Calculations on BaFeV$_2$O$_7$ (space group Pmn2$_1$, No. 31) with PBE+U yield a unit cell volume of 337.9 Å³ and a number of formula units Z of 2.
Calculations on RbNCO (space group R3m, No. 160) with HSE06 yield a unit cell volume (hexagonal axes) of 282.5 Å³, a number of atoms in the cell of 12 and a volume per atom of 23.54 Å³.
Calculations on Ni5Ir (space group C2/m) with r2SCAN yield a unit cell volume of 135.5 Å³ and a number of formula units Z of 2.
With r2SCAN, we obtain for LaInI (space group R$\bar{3}$m, No. 166) a unit cell volume (hexagonal axes) of 684.9 Å³ and a number of atoms in the cell of 18.
With PBEsol, we obtain for HfNiGe (space group F$\bar{4}$3m, No. 216) a unit cell volume (Z = 4) of 193.4 Å³.
Calculations on CdSnTe$_2$ (space group R$\bar{3}$m, No. 166) with r2SCAN yield a unit cell volume (hexagonal axes) of 361.8 Å³ and a number of formula units Z of 3.
With PBEsol, we obtain for AgCo$_2$AlTe$_4$ (space group I$\bar{4}$2m, No. 121) (remark: not the ground state; doubtful) a unit cell volume of 406.9 Å³ and a number of atoms in the cell of 16.
Calculations on Co$_4$PdPtNi$_8$ (space group P2/m, No. 10) with MACE-MPA-0 (machine-learned potential) yield a unit cell volume (Z = 1) of 165.0 Å³.